Calculated properties

1. Be2CsI6Li (P1): r²SCAN, static, by perturbation theory zero-frequency second-order non-linear optical coefficient d of the powder 2.20 pm/V, directional maximum of static d_SHG for like polarizations 3.70 pm/V